With HSE06, we obtain for CoBO₃ [#15] a calculated band gap of 3.5 eV.
Calculations on chalcopyrite In₀.₅Ga₀.₅As (101) (terminated by half a plane of As, with Ga beneath) with r2SCAN+rVV10 yield a tensile surface stress averaged over directions of 1.1 N/m.
With r²SCAN, we obtain for CaZrV2O8 [I-4m2] a nearest neighbours (V–O) of 1.70 Å, a nearest neighbours (Zr–O) of 2.19 Å and a nearest neighbours (Ca–O) of 2.29 Å.
Calculations on Sr₂RhHfO₆ [#14] with r²SCAN yield a formation energy of -2.8 eV/atom.